Simulation summary

| crystal | space group | case | method | result |
|---|---|---|---|---|
| UBN | Cmcm, No. 63 | - | PBEsol, harmonic | ω_upper/ω_lower for the first phonon band gap (PBEsol, 1 if none) 2.3; E_ZPE from PBEsol phonons 80.6 meV atom⁻¹; PBEsol vibrational entropy S_vib at 298 K 52.2 J/(mol K) |
| ThTi2O6 (thorium titanate) | C2/m, No. 12 | element: Th | PBEsol, harmonic | ω_upper/ω_lower for the first phonon band gap (PBEsol, 1 if none) 1; E_ZPE from PBEsol phonons 66.1 meV atom⁻¹; PBEsol vibrational entropy S_vib at 298 K 178.2 J/(mol K); PBEsol harmonic phonon heat capacity C_V at 298 K 171.9 J/(mol K); normalized first moment of the Th partial phonon DOS (PBEsol) 113 cm^-1; single-axis r.m.s. vibration amplitude of thorium at 298 K calculated with the PBEsol functional 0.082 Å |
| BeRh2H2 | I4/mmm, No. 139 | element: H | PBEsol, harmonic | ω_upper/ω_lower for the first phonon band gap (PBEsol, 1 if none) 1.47; E_ZPE from PBEsol phonons 73.0 meV atom⁻¹; PBEsol vibrational entropy S_vib at 298 K 94.5 J/(mol K); hydrogen phonon band center (PBEsol) 623 cm^-1; average force constant of the H atoms from DFT-PBEsol 25 N/m; single-axis r.m.s. vibration amplitude of hydrogen at 0 K calculated with the PBEsol functional 0.1713 Å |
| Ga3Ca5 | I4/mcm, No. 140 | - | PBEsol, harmonic | ω_upper/ω_lower for the first phonon band gap (PBEsol, 1 if none) 1.04; E_ZPE from PBEsol phonons 23.2 meV atom⁻¹; PBEsol vibrational entropy S_vib at 298 K 319.2 J/(mol K) |